DFT results

| Formula | Symmetry | Method | Result |
|---|---|---|---|
| Au₃NbS₃Se | R3m | PBE | unit cell volume (hexagonal axes, 24 atoms) 648.8 Å³ |
| CdI2-type S₂Si | - | PET-OMAD-S+D3(BJ) (machine-learned potential) | conventional cell volume (Z = 1) 50.25 Å³ |